Computed values

Formula; Space group; Theory; Volume of the unit cell (20 atoms) [Å³]
CuGaC4P2N2; No. 35; PET-OMAD-S (machine-learned potential); 479.8